{"compound": "Ca3PdN", "space_group": "Pm-3m", "method": "r²SCAN", "electric field gradient Vzz at Ca [×10²¹ V/m²]": -10.6, "electric field gradient asymmetry η at the calcium nucleus": 0.00, "Ca quadrupolar coupling magnitude [MHz]": 10.5, "highest ν_NQR(Ca) [MHz]": 2.25, "electric field gradient Vzz at Pd [×10²¹ V/m²]": 0.00, "electric field gradient Vzz at N [×10²¹ V/m²]": 0.00}
{"compound": "Sn2Zn3O7", "space_group": "Cmc21, #36", "method": "r²SCAN", "mean on-site force constant Φii of Zn [N/m]": 154, "mean on-site force constant Φii of Sn [N/m]": 411, "mean on-site force constant Φii of O [N/m]": 212}
{"compound": "Ga2LaCa3", "space_group": "Pmc21, #26", "method": "r²SCAN", "avg. Bader charge (Ca) [e]": 1.24, "avg. Bader charge (La) [e]": 1.07, "avg. Bader charge (Ga) [e]": -2.40}
{"compound": "Ir2AlBa5O11", "space_group": "Pnma, #62", "method": "r²SCAN", "mean-field transition temperature TMF [K]": 45, "TCW [K]": -44, "magnon bandwidth [meV]": 24, "largest spin-wave velocity [km/s]": 21}